Calculated properties

tetragonal Ti₂Ta₂Ir (I4/mmm, No. 139) was studied in r2SCAN, where its Re εr at 633 nm wavelength equals -7.1 and its optical dielectric constant (imaginary part, 633 nm) equals 21.

NbPd₃(112)/BAs(110) was studied in r2SCAN+rVV10 (remark: this method failed a lab check: work of separation), where its separation work equals 2.60 J/m².

Within r2SCAN, orthorhombic Ta₃Ag (Cmmm, No. 65) is found to have a ρ_calc of 15.23 g/cm^3, a nearest-neighbor distance averaged over all atoms of 2.802 angstrom, a unit-cell edge length a of 3.394 angstrom, a b-axis length of 4.458 angstrom, a c-axis length of 9.381 angstrom and a mean bond length between the Ag site and its 14 nearest neighbours of 3.050 angstrom.

orthorhombic ScHfPt₄Si₂ (Amm2, No. 38) was studied in SevenNet-0 (machine-learned potential), where its E_f equals -1.11 eV per atom.

The O 1s core level of tetragonal Ba₂CuSi₂O₇ (P-42₁m, No. 113) (reference: IrO2, in space group 136) was studied in r2SCAN, where its core-level-to-VBM binding energy difference equals 529.15 eV, its shift in binding energy equals -0.85 eV, its initial-state contribution to the binding energy shift equals -3.09 eV and its final-state contribution to the core-level shift equals 2.24 eV.

The (101) surface of La2YSb2 (P4/mbm) (7.7 Å film) was studied in HSE12+SOC (remark: doubtful: it includes the strain energy of another functional's geometry), where its surface energy γ equals 1.19 J/m².

A (110)-oriented surface of vacancy-ordered double perovskite Rb₂PdCl₆ (terminated by 2 Cl over Rb₂PdCl₂, from the bulk band edges) was studied in r2SCAN+rVV10, where its conduction band minimum below the vacuum level equals 6.20 eV.

tetragonal InVO₄ (I4₁/amd, No. 141) was studied in r2SCAN, where its Fröhlich coupling constant α for electrons equals 5.42, its electron polaron stabilization energy equals 324 meV, its αh equals 5.63 and its average ħω_LO equals 55 meV.

monoclinic BaSe₆ (C2/c, No. 15) was studied in SOGGA, where its density of states within about 0.4 eV of the Fermi energy equals 0.253 states/eV per atom.

triclinic C₇H₁₁NO₅ (P-1, No. 2) (-2% uniaxial strain parallel to [010]) was studied in vdW-DF3-opt2, where its computed Eg equals 2.71 eV.

monoclinic Na₅AgF₆ (C2/m, No. 12) was studied in r2SCAN, where its hole mass mh at 4 degrees from [101] equals 7.2 m0.

tetragonal KInTe₂ (I4/mcm, No. 140) was studied in r2SCAN+rVV10, where its elastic stiffness C11 equals 35.7 GPa, its elastic stiffness C12 equals 13.5 GPa, its elastic stiffness C13 equals 9.8 GPa, its elastic stiffness C33 equals 60.9 GPa, its elastic stiffness C44 equals 12.8 GPa and its elastic stiffness C66 equals 13.3 GPa.

tetragonal Ca₃YGa₄ (P4/mmm, No. 123) was studied in r2SCAN, where its interband ε2 at 0.5 eV equals 37, its interband ε2 at 0.75 eV equals 24, its interband ε2 at 1 eV equals 22, its interband ε2 at 1.25 eV equals 20, its interband ε2 at 1.5 eV equals 18 and its interband ε2 at 2 eV equals 20.

Within r2SCAN shifted to the HSE06 gap, orthorhombic TlSc₂PuO₈ (Cmmm, No. 65) is found to have a refractive index at 589 nm for light polarized along a of 2.57, a b-axis refractive index at 589 nm of 2.37 and a refractive index n in the crystallographic c direction at λ = 589 nm of 2.51.

tetragonal SrIr₄Sn₆ (I-42m, No. 121) was studied in r2SCAN, where its nearest-neighbour bond length d(Ir–Sn) equals 2.60 angstrom and its nearest-neighbour bond length d(Sr–Ir) equals 3.29 angstrom.

Within PBE0, monoclinic Li₄SO₃H₄ (Pm, No. 6) is found to have an average volume per atom of 9.6 Å³/atom.

Within r2SCAN+rVV10 with HSE06 band edges, NaAlF₄(010) on Rb₂PtS₂(001), coincidence cell 2 is found to have a barrier height for holes going from NaAlF₄ to Rb₂PtS₂ of -6.27 eV and a barrier height for electrons going from Rb₂PtS₂ to NaAlF₄ of 0.615 eV.

Cl on O's site in Mg2GeO4 (Fd-3m) (in the growth that favours it most) was studied in r2SCAN with HSE06 band edges, where its E_form at the VBM (q = -1) equals 8.06 eV.

tetragonal RbNaMg₂P₂ (P4mm, No. 99) was studied in r2SCAN+rVV10 shifted to the HSE06 gap, where its n∞ equals 2.48, its optical dielectric constant equals 6.13, its n(589 nm) equals 2.85, its long-wavelength Δn equals 0.016, its birefringence (λ = 589 nm) equals 0.043 and its lowest photon energy with direct absorption coefficient α_dir ≥ 1 μm⁻¹ equals 2.05 eV.

Within r2SCAN, tetragonal La₂Rh₃PdP₄ (P-4m2, No. 115) is found to have a net magnetization of 0.013 T and a spin polarization at the Fermi level of 1 %.

Within r2SCAN, orthorhombic HfTi₇C₂N₂ (Pmm2, No. 25) is found to have a unit-cell edge length a of 3.108 angstrom, a b-axis length of 7.031 angstrom and a c-axis length of 7.185 angstrom.

rhombohedral La₃Ag₂Ga₇ (R-3m, No. 166) was studied in r2SCAN, where its average volume per atom equals 20.7 Å³/atom.

orthorhombic Ba₂ZnS₃ (Pnma, No. 62) was studied in r2SCAN+rVV10 and r2SCAN, where its Fröhlich coupling constant α for electrons equals 1.68, its electron polaron stabilization energy equals 56 meV, its effective mass of the electron polaron equals 0.66 m0, its αh equals 2.52, its binding energy of the hole polaron equals 85 meV and its hole effective mass including the polaron correction equals 1.9 m0.

tetragonal CuSbAs₂ (I-42d, No. 122) was studied in r2SCAN+rVV10, where its modulus of rigidity (G) equals 31.3 GPa, its elastic modulus (E) equals 81.7 GPa, its Poisson's ratio ν equals 0.31, its ρ_calc equals 5.83 g/cm^3, its modulus of hydrostatic compression equals 69.8 GPa and its elastic anisotropy index Aᵁ equals 0.61.